Q: What does r²SCAN+D3 give for CaF2·6H2O (No. 150)?
A: The cell volume V is 157.5 Å³ and the number of formula units Z is 1.

Task: estimate the MACE-MPA-0+D3(BJ) (machine-learned potential) result for Br6 Cs1 Pb2 Rb1 (No. 123).
Answer: cell volume V 416.5 Å³ and number of formula units Z 1

Task: estimate the PET-MAD-S 1.6+D3(BJ) (machine-learned potential) result for Br1 Fr3 O1 (No. 194).
Answer: cell volume V 399.7 Å³, number of formula units Z 2 and volume per atom 39.97 Å³

Task: estimate the DFT (PBEsol) result for FeCoPt2 (Pmmm).
Answer: cell volume V 52.77 Å³ and number of formula units Z 1